Computed values

compound	symmetry	functional	result
CuInMo2O8	C2/c, #15	r2SCAN meta-GGA	Cu RMS displacement per axis at 0 K 0.047 Å; In RMS displacement per axis at 0 K 0.034 Å; Mo RMS displacement per axis at 0 K 0.033 Å; O RMS displacement per axis at 0 K 0.056 Å
Ba2CaF6	Immm, #71	r2SCAN meta-GGA	Ba RMS displacement per axis at 0 K 0.037 Å; Ca RMS displacement per axis at 0 K 0.052 Å; F RMS displacement per axis at 0 K 0.067 Å
Rb2Hf3OF12	R-3m, #166	r2SCAN meta-GGA	Rb RMS displacement per axis at 0 K 0.053 Å; Hf RMS displacement per axis at 0 K 0.028 Å; O RMS displacement per axis at 0 K 0.051 Å; F RMS displacement per axis at 0 K 0.061 Å
lithium nitridotungstate	P42/nmc, #137	r2SCAN meta-GGA	Li RMS displacement per axis at 0 K 0.079 Å; W RMS displacement per axis at 0 K 0.026 Å; N RMS displacement per axis at 0 K 0.055 Å
KMg(NH)(NH2)	Pnma, #62	r2SCAN meta-GGA	K RMS displacement per axis at 0 K 0.069 Å; Mg RMS displacement per axis at 0 K 0.056 Å; N RMS displacement per axis at 0 K 0.073 Å; H RMS displacement per axis at 0 K 0.165 Å
Bi2CrO6	Aea2	r2SCAN meta-GGA	Bi RMS displacement per axis at 0 K 0.035 Å; Cr RMS displacement per axis at 0 K 0.043 Å; O RMS displacement per axis at 0 K 0.067 Å
Ba4NdMn3O12	R-3m, #166	r2SCAN+U	Ba RMS displacement per axis at 0 K 0.040 Å; Nd RMS displacement per axis at 0 K 0.032 Å; Mn RMS displacement per axis at 0 K 0.037 Å; O RMS displacement per axis at 0 K 0.064 Å
Sr3NiScO6	C2/c	r2SCAN+U	Sr RMS displacement per axis at 0 K 0.038 Å; Ni RMS displacement per axis at 0 K 0.035 Å; Sc RMS displacement per axis at 0 K 0.039 Å; O RMS displacement per axis at 0 K 0.057 Å
C15 ZrFe2	-	r2SCAN meta-GGA	Zr RMS displacement per axis at 0 K 0.036 Å; Fe RMS displacement per axis at 0 K 0.039 Å
MoO(PO4)	Cc	r2SCAN+U	Mo RMS displacement per axis at 0 K 0.033 Å; P RMS displacement per axis at 0 K 0.039 Å; O RMS displacement per axis at 0 K 0.059 Å
RuAsP	P2/m, #10	r2SCAN meta-GGA	Ru RMS displacement per axis at 0 K 0.030 Å; As RMS displacement per axis at 0 K 0.034 Å; P RMS displacement per axis at 0 K 0.043 Å
Sc4InN3	P63/mmc, #194	r2SCAN meta-GGA	Sc RMS displacement per axis at 0 K 0.039 Å; In RMS displacement per axis at 0 K 0.039 Å; N RMS displacement per axis at 0 K 0.052 Å
ZnNiFe4O8	R3m, #160	r2SCAN+U	Zn RMS displacement per axis at 0 K 0.040 Å; Ni RMS displacement per axis at 0 K 0.038 Å; Fe RMS displacement per axis at 0 K 0.039 Å; O RMS displacement per axis at 0 K 0.052 Å
Chevrel-phase Mo3Te4	-	r2SCAN meta-GGA	Mo RMS displacement per axis at 0 K 0.035 Å; Te RMS displacement per axis at 0 K 0.039 Å
Ge3AsP2	C2/m, #12	r2SCAN+rVV10	Ge RMS displacement per axis at 0 K 0.042 Å; As RMS displacement per axis at 0 K 0.043 Å; P RMS displacement per axis at 0 K 0.050 Å
Tutton salt Rb2Mn(SO4)2·6H2O	-	r2SCAN+U	Rb RMS displacement per axis at 0 K 0.058 Å; Mn RMS displacement per axis at 0 K 0.053 Å; H RMS displacement per axis at 0 K 0.138 Å; S RMS displacement per axis at 0 K 0.051 Å; O RMS displacement per axis at 0 K 0.075 Å